DFT results

Formula, Space group, System, Method, Result
AsTeO₄(OH) in bilayer form, -, -, r²SCAN+rVV10, separation work 0.384 J m-2; interlayer sliding stiffness 38.8 GPa/nm; vdW gap between facing atomic planes 0.791 Å
monoclinic Ba₈Sr₂Ca, "C2/m, no. 12", -, r2SCAN meta-GGA, shear modulus 6.5 GPa; Young's modulus E 15.8 GPa; negative ratio of transverse to axial strain 0.22; mass density 3.20 g cm⁻³; bulk modulus B 9.4 GPa; elastic anisotropy (universal index) 1.9
rhombohedral Tl₃Bi₃NpSe₈, "R-3m, no. 166", -, r²SCAN+rVV10, calculated min. direct gap 0.69 eV
trigonal Sn₃S₂Se₄, "P3m1, no. 156", -, SevenNet-l3i5+D3(BJ) (machine-learned potential), mean atomic volume 25.0 Å³/atom
monoclinic RbAmCl₆, "C2/m, no. 12", -, r²SCAN+rVV10, formation enthalpy -1.77 eV atom⁻¹
monoclinic ordered RbTe₀.₇₅Se₀.₂₅, "Pm, no. 6", (001) in-plane biaxial strain of -1.5%, rMS-RPBEl, average electron effective mass 1.00 mₑ
Ba2YMnS5, Cmc21, -, r²SCAN+rVV10, net magnetic moment μ 0.00 μB per atom
K2CaP2O6, C2/m, -, r2SCAN meta-GGA, formation enthalpy -2.66 eV atom⁻¹